DFT results

Calculations on zinc orthostannate (Cmmm) with r²SCAN with HSE06 band edges yield an n-type doping limit below the CBM of -0.89 eV.